Within DFT (r2SCAN), CaAl2S4 (calcium thioaluminate) (#66) is found to have a mean vibrational wavenumber of the Ca sublattice of 134 cm-1, a mean vibrational wavenumber of the Al sublattice of 333 cm-1 and a mean vibrational wavenumber of the S sublattice of 250 cm-1. Within r2SCAN+rVV10, HgZnBr4 (I41/a) is found to have a formation enthalpy of -0.76 eV atom⁻¹. Within HISS, Ag substituting for Ir in CaIrPtSi2 (Cmme) (1 in 6) is found to have a D(E) averaged from about 0.4 eV below to about 0.4 eV above EF of 0.270 states/eV per atom. Within DFT (r2SCAN), intermetallic SrCa2Y (#123) is found to have a net magnetization of 0.17 μB per atom. Within DFT (r2SCAN), LaPt4Ge12 (Im-3) is found to have a G-modulus of 23.4 GPa, a Young's modulus E of 65.9 GPa, a Poisson coefficient of 0.41, a density ρ of 9.16 g cm⁻³, a bulk modulus −V(∂P/∂V) of 118 GPa and a Ranganathan–Ostoja-Starzewski anisotropy index of 1.2. Within DFT (LDA), TiS2 (titanium disulphide) (#136) is found to have a frequency of the lowest Γ-point optical mode (negative values denote imaginary frequencies) of 52.03 cm-1. erbium manganese carbide (Er2MnC4) (#2) was studied in DFT (r2SCAN), where its elastic modulus c24 equals -12.1 GPa, its elastic modulus c25 equals 2.2 GPa, its elastic modulus c26 equals -3.3 GPa, its elastic modulus c34 equals -26.4 GPa, its elastic modulus c35 equals -0.1 GPa and its elastic modulus c36 equals -7.1 GPa. Within DFT (LDA), In2BiSb3Te2 (#1) is found to have a D(E) averaged from about 0.4 eV below to about 0.4 eV above EF of 0.344 states/eV per atom.